We ran r²SCAN+rVV10, for the best-conducting or the mean polarisation on Bi2O4F (C2/c) and found that its ħω_p of the lowest plasmon (most conductive polarisation or polarisation average) is 1.40 eV.
We ran r²SCAN, for the best-conducting or the mean polarisation on orthorhombic Zr3CdO (Cmcm) (remark: above a zero of ε1 at 1.23 eV that is too damped to count) and found that its ħω_p of the lowest plasmon (most conductive polarisation or polarisation average) is 15.08 eV.